Task: estimate the r²SCAN+rVV10 result for C16H6AuCuF10N2 (P1).
Answer: volume of the unit cell (36 atoms) 404.3 Å³ and volume per atom 11.23 Å³

Task: estimate the DFT (PBEsol) result for AlIr2TiY (I-4m2).
Answer: volume of the unit cell (Z = 2) 180.8 Å³ and volume per atom 18.08 Å³

Task: estimate the DFT (r2SCAN) result for AlRu2Th2 (Immm).
Answer: volume of the unit cell 213.4 Å³ and number of formula units Z 2

Task: estimate the DFT (r2SCAN) result for BrO2SbSr (Cmcm).
Answer: volume of the unit cell 402.0 Å³ and number of formula units Z 4

Q: What does DFT (r2SCAN) give for F47La6Zr8 (C2)?
A: The volume of the unit cell (122 atoms) is 1917 Å³ and the volume per atom is 15.71 Å³.

Task: estimate the vdW-DF-cx result for Mg2Cd2ZnS5 (Imm2).
Answer: volume of the unit cell 458.1 Å³ and number of atoms in the cell 20

Q: What does DFT (PBEsol) give for AlMo2Ru3 (P4/mmm)?
A: The volume of the unit cell is 83.88 Å³ and the number of atoms in the cell is 6.

Task: estimate the DFT (LDA) result for acetonitrile (P21/c).
Answer: volume of the unit cell (24 atoms) 204.9 Å³

Q: What does DFT (PBE) give for CoRuSi3 (P-4c2)?
A: The volume of the unit cell is 264.2 Å³ and the number of atoms in the cell is 20.

Q: What does r²SCAN+U give for Ag3MnO4 (C2/c)?
A: The volume of the unit cell is 456.3 Å³ and the number of atoms in the cell is 32.

Q: What does DFT (PBEsol) give for Th2CoAu3 (P-6m2)?
A: The volume of the unit cell is 127.3 Å³ and the number of formula units Z is 1.

Q: What does r²SCAN+rVV10 give for HgI6PdRb2 (I4/mmm)?
A: The volume of the unit cell is 799.2 Å³ and the number of atoms in the cell is 20.

Task: estimate the DFT (PBEsol) result for L11 CoPt.
Answer: volume of the unit cell (hexagonal axes, 6 atoms) 78.35 Å³

Q: What does SG4 give for AlLu3Te6 (R-3)?
A: The volume of the unit cell (hexagonal axes, 30 atoms) is 879.8 Å³ and the volume per atom is 29.33 Å³.

Task: estimate the DFT (r2SCAN) result for O8SiTi3 (I-42m).
Answer: volume of the unit cell (Z = 2) 222.2 Å³

Q: What does PW91 give for ordered Al0.25In0.75As (P-43m)?
A: The volume of the unit cell (8 atoms) is 222.0 Å³.

Task: estimate the hybrid DFT (HSE06) result for AgBaMg2Pt (Fmm2).
Answer: volume of the unit cell 499.8 Å³ and number of atoms in the cell 20

Q: What does DFT (r2SCAN) give for thallium niobate (P1)?
A: The volume of the unit cell (40 atoms) is 610.8 Å³ and the volume per atom is 15.27 Å³.

Task: estimate the hybrid DFT (HSE06) result for IrNi2 (P-6m2) (remark: doubtful).
Answer: volume of the unit cell (Z = 2) 75.75 Å³

Task: estimate the PET-OMAD-S (machine-learned potential) result for galena (lead sulfide).
Answer: volume of the unit cell (8 atoms) 205.9 Å³

Task: estimate the MACE-MPA-0 (machine-learned potential) result for CdCu2O4Zn (Cm).
Answer: volume of the unit cell 209.4 Å³ and number of formula units Z 2

Task: estimate the r²SCAN+D3(BJ) result for CdZn2S3 (P3m1).
Answer: volume of the unit cell 125.8 Å³, number of formula units Z 1 and volume per atom 20.97 Å³

Task: estimate the DFT (r2SCAN) result for O6RaSnW (P312).
Answer: volume of the unit cell (9 atoms) 147.1 Å³ and volume per atom 16.34 Å³

Q: What does MACE-MPA-0 (machine-learned potential) give for BaMgO8Se2 (R-3)?
A: The volume of the unit cell (hexagonal axes) is 525.9 Å³, the number of atoms in the cell is 36 and the volume per atom is 14.61 Å³.

Task: estimate the DFT (PBEsol) result for CoRuP (Pnma).
Answer: volume of the unit cell 135.2 Å³ and number of atoms in the cell 12

Task: estimate the DFT (PBEsol) result for PdPt3Si4 (Pmc21).
Answer: volume of the unit cell (16 atoms) 238.0 Å³ and volume per atom 14.87 Å³

Q: What does SevenNet-l3i5 (machine-learned potential) give for GeNiW (I4mm)?
A: The volume of the unit cell (Z = 2) is 88.10 Å³.

Task: estimate the SevenNet-l3i5+D3(BJ) (machine-learned potential) result for ordered HfSnSe1.5S2.5 (Cm).
Answer: volume of the unit cell 561.5 Å³ and number of atoms in the cell 24

Q: What does DFT (LDA) give for cubic titanium disulfide (Fd-3m)?
A: The volume of the unit cell (48 atoms) is 861.3 Å³.

Task: estimate the DFT (r2SCAN) result for Fe2Rh5Si (Pbam).
Answer: volume of the unit cell 212.6 Å³, number of atoms in the cell 16 and volume per atom 13.29 Å³

Q: What does DFT (PBEsol) give for As2GaIn2N (Imm2)?
A: The volume of the unit cell (12 atoms) is 256.0 Å³.

Task: estimate the PET-OMAD-S (machine-learned potential) result for GeSiTe2Y4 (P2/m).
Answer: volume of the unit cell 211.7 Å³ and number of formula units Z 1